With r2SCAN meta-GGA, we obtain for hafnium lead tin boride (Hf5PbSnB8) (space group P3m1, trigonal) a unit cell volume of 190.7 Å³, a number of formula units Z of 1 and a volume per atom of 12.71 Å³.

Calculations on Ba2AlO3Br (space group P4/nmm, tetragonal) with MS1 yield a conventional cell volume (Z = 2) of 267.4 Å³.

Calculations on La2SiBr2 (space group R-3m, rhombohedral) with optB88-vdW yield a conventional cell volume (hexagonal axes) of 503.4 Å³, a number of formula units Z of 3 and a volume per atom of 33.56 Å³.

Calculations on BiScSTe2 (space group R3m, rhombohedral) with PBE+D3(BJ) yield a volume of the unit cell (hexagonal axes) of 837.4 Å³ and a number of atoms in the cell of 30.

With r2SCAN+rVV10, we obtain for HfAuNiCu (space group Pmmm) a unit-cell volume (Z = 1) of 59.72 Å³.

With MACE-MPA-0 (machine-learned potential), we obtain for the Ti-Ir-In compound TiIr4In3 (space group I4/mmm, tetragonal) a volume of the conventional unit cell of 265.2 Å³, a number of atoms in the cell of 16 and a volume per atom of 16.57 Å³.

With HSE06 hybrid DFT, we obtain for Sr2Pt3Ag4 (space group Fmmm) a cell volume V (36 atoms) of 739.6 Å³.

With r2SCAN meta-GGA, we obtain for As3N5 (space group C2/c) a unit-cell volume (32 atoms) of 488.4 Å³.